Computed values

- Sn6SiO8 [#186]: r2SCAN with the gap of HSE06, with independent particles maximum refractive index over all polarization directions at a wavelength of 633 nm 2.42